Formula & Space group & Functional & Result \\
\hline
orthorhombic LuRuSi$_{3}$ & Cmmm, #65 & DFT-r2SCAN & unit cell volume (20 atoms) 345.8 Å³ \\
tetragonal CdGeBi$_{2}$ & I$\bar{4}$2d, #122 & SevenNet-l3i5 (machine-learned potential) & unit cell volume 590.5 Å³; number of formula units Z 4; volume per atom 36.90 Å³ \\
Y5Ir2O12 & C2/m & DFT-r2SCAN & unit cell volume (38 atoms) 503.1 Å³ \\
beta-MgMoO4 & C2/m & r2SCANh & unit cell volume 637.4 Å³; number of formula units Z 8; volume per atom 13.28 Å³ \\
L12 PdNi3 & Pm-3m & CHGNet 0.3.0 (machine-learned potential) & unit cell volume 47.91 Å³; number of formula units Z 1; volume per atom 11.98 Å³ \\
monoclinic Y$_{3}$GaSe$_{2}$ & C2/m, #12 & DFT-HSE06 & unit cell volume 294.3 Å³; number of atoms in the cell 12 \\
rhombohedral Ag$_{2}$CdGeCl$_{6}$ & R3, #146 & DFT-r2SCAN & unit cell volume (hexagonal axes, Z = 3) 728.5 Å³; volume per atom 24.28 Å³ \\
cubic Li$_{2}$MgPt & Fm$\bar{3}$m, #225 & DFT-PBE & unit cell volume (Z = 4) 236.2 Å³ \\